First-principles data

crystal & space group & system & method & Seebeck coefficient S at room temperature and doping concentration 1e+18 cm⁻³ [uV/K] & Seebeck coefficient S at room temperature and doping concentration 1e+19 cm⁻³ [uV/K] & Seebeck coefficient S at room temperature and doping concentration 1e+20 cm⁻³ [uV/K] & Seebeck coefficient S at room temperature and doping concentration 1e+21 cm⁻³ [uV/K] \\
\hline
K3(SeO4)F & I4/mcm & electrons & r2SCAN + spin-orbit coupling & -438 & -245 & -88 & -21 \\
TiSnGeO6 & P-31c & holes & r2SCAN + spin-orbit coupling & 697 & 499 & 301 & 121 \\